r2SCAN+rVV10 gives SiB<sub>0.515</sub> glass (2.258 g/cm3) (remark: a learned potential made the glass) a harmonic heat capacity (500 K) of 0.985 J/(g K) and a harmonic heat capacity (600 K) of 1.02 J/(g K).

r2SCAN meta-GGA gives glassy cobalt-boron (84 at.% Co and 16 at.% B) (remark: a learned potential made the glass) a harmonic heat capacity (500 K) of 0.462 J/(g K) and a harmonic heat capacity (600 K) of 0.470 J/(g K).